Mn₂ZnGa (P4/mmm) by PET-OMat-S (machine-learned potential) -> lowest ω_opt(Γ) (< 0 if imaginary) 151.1 1/cm
Ag3Cu (Pm-3m) by HSE06 hybrid DFT -> lowest ω_opt(Γ) (< 0 if imaginary) 106.7 1/cm
LaYGaZn (F-43m) by DFT (PBEsol) -> lowest ω_opt(Γ) (< 0 if imaginary) 108.9 1/cm, e-ph coupling constant 0.584, average distance an electron travels between collisions at 300 K 4.634 nm
LaZnGa (Imm2) by DFT (PBEsol) -> lowest ω_opt(Γ) (< 0 if imaginary) 65.22 1/cm, e-ph coupling constant 0.345, average distance an electron travels between collisions at 300 K 6.452 nm
Ba₄Mg₂PtAuSn₄ (Imm2) by PET-OMat-S (machine-learned potential) -> lowest ω_opt(Γ) (< 0 if imaginary) 37.65 1/cm
Cd4SeTe3 (Pm), -1.5% biaxial strain in the (001) plane, other dimensions held by r2SCAN meta-GGA -> lowest ω_opt(Γ) (< 0 if imaginary) 24.40 1/cm
La₆GdSe₈ (Fm-3m) by HSE06 hybrid DFT -> lowest ω_opt(Γ) (< 0 if imaginary) 65.64 1/cm
CuAlS₂ (P6₃/mmc), +2.4% [11-20] uniaxial strain, lateral dimensions fixed by DFT (PBEsol) -> lowest ω_opt(Γ) (< 0 if imaginary) 26.84 1/cm, mean electronic dielectric constant ε∞ 6.965, directionally averaged long-wavelength refractive index 2.639 [observed: unstrained CuAlS2 (chalcopyrite, I-42d): refractive index 2.4]
KH₂PO₃S (Cm), +3% equibiaxial strain in (001), other strain components zero by DFT (PBEsol) -> lowest ω_opt(Γ) (< 0 if imaginary) 63.98 1/cm, mean electronic dielectric constant ε∞ 2.705, directionally averaged long-wavelength refractive index 1.645
Zn4Cu (I4/mmm), on the lattice of Pt4Cu by r2SCAN meta-GGA -> lowest ω_opt(Γ) (< 0 if imaginary) 52.65 1/cm
In₃Ga₂As₄Sb (R3m), under biaxial strain of -1% in the (0001) plane by r2SCAN meta-GGA -> lowest ω_opt(Γ) (< 0 if imaginary) 29.01 1/cm
Sc₃Se₂S₂ (C2/m), +3% equibiaxial strain in (001), other strain components zero by DFT (PBEsol) -> lowest ω_opt(Γ) (< 0 if imaginary) 98.35 1/cm
Hf₂Zr₂S₃Se₅ (P3m1), under biaxial strain of +3% in the (0001) plane by r2SCAN+D3(BJ) -> lowest ω_opt(Γ) (< 0 if imaginary) 14.97 1/cm
La₂CuZnSi₂ (P-6m2) by SevenNet-l3i5 (machine-learned potential) -> lowest ω_opt(Γ) (< 0 if imaginary) 68.40 1/cm
AlN (F-43m), [001]–[110] shear strain: +2.4% by MEAM (force field) -> lowest ω_opt(Γ) (< 0 if imaginary) 804.2 1/cm
Pb₃Sn₂S₃Se₂ (R3m), under 0.5 GPa pressure by r2SCAN meta-GGA -> lowest ω_opt(Γ) (< 0 if imaginary) -26.62 1/cm
TiO₂ (C2/m) by r2SCAN meta-GGA -> lowest ω_opt(Γ) (< 0 if imaginary) 139.3 1/cm, mean electronic dielectric constant ε∞ 5.615, directionally averaged long-wavelength refractive index 2.370 [observed: TiO2 (phase not stated): refractive index 2.9 (at 488 nm, 298 K); TiO2 (rutile, P42/mnm): electronic permittivity 7.33 (low temperature)]
ScCo₃B (Pm-3m) by MACE-MPA-0 (machine-learned potential) -> lowest ω_opt(Γ) (< 0 if imaginary) 123.6 1/cm
CaRh₂P₂ (I4/mmm) by DFT-LDA -> lowest ω_opt(Γ) (< 0 if imaginary) 104.0 1/cm
Pb2Cd2S3Se (R-3m), +2.4% shear strain between [1-100] and [0001] by DFT (PBEsol) -> lowest ω_opt(Γ) (< 0 if imaginary) 45.74 1/cm
Ba₃Sc₄O₉ (R-3m) by DFT (PBEsol) -> lowest ω_opt(Γ) (< 0 if imaginary) -73.60 1/cm, mean electronic dielectric constant ε∞ 4.768, directionally averaged long-wavelength refractive index 2.183, double refraction (ne − no) 0.069
In3GaN4 (R3m) by r2SCAN meta-GGA -> lowest ω_opt(Γ) (< 0 if imaginary) 62.63 1/cm, lattice thermal conductivity (κxx + κyy + κzz)/3 at 300 K 49.19 W/(m·K), κ_lat ⊥ c at 300 K 54.07 W/(m·K), average κL at 300 K (isotopically pure) 50.04 W/(m·K)
VTaRh₆ (P4/mmm) by PET-MAD-S 1.6 (machine-learned potential) -> lowest ω_opt(Γ) (< 0 if imaginary) 117.6 1/cm
chalcopyrite AgAlSe₂, +2% [001] uniaxial strain, lateral dimensions fixed by DFT (PBEsol) -> lowest ω_opt(Γ) (< 0 if imaginary) 30.05 1/cm
Li₃Ti₃Ir₃SnSi₂ (Imm2) by PET-OMAD-S (machine-learned potential) -> lowest ω_opt(Γ) (< 0 if imaginary) 83.13 1/cm
KRhO₂ (R-3m) by DFT (PBEsol) -> lowest ω_opt(Γ) (< 0 if imaginary) 139.1 1/cm, lattice thermal conductivity (κxx + κyy + κzz)/3 at 300 K 35.90 W/(m·K), κ_lat ⊥ c at 300 K 48.49 W/(m·K), average κL at 300 K (isotopically pure) 37.20 W/(m·K)
PtFe₂ (Fm-3m) by MACE-MPA-0 (machine-learned potential) -> lowest ω_opt(Γ) (< 0 if imaginary) 191.2 1/cm
CaYCu2Ge2 (P-3m1) by HSEsol -> lowest ω_opt(Γ) (< 0 if imaginary) 44.59 1/cm
TiIrRhIn (I-4m2), +1% equibiaxial strain in (001), other strain components zero by r2SCAN meta-GGA -> lowest ω_opt(Γ) (< 0 if imaginary) 131.2 1/cm
Cd₂HgZnSe₄ (Cm), under biaxial strain of -1.6% in the (001) plane by Stillinger-Weber (force field) -> lowest ω_opt(Γ) (< 0 if imaginary) 58.52 1/cm
CuF3 (R-3c) by PET-OMAD-S+D3(BJ) (machine-learned potential) -> lowest ω_opt(Γ) (< 0 if imaginary) 120.9 1/cm
CuNi₂VS₄ (P-42m) by PET-OMat-S (machine-learned potential) -> lowest ω_opt(Γ) (< 0 if imaginary) 97.77 1/cm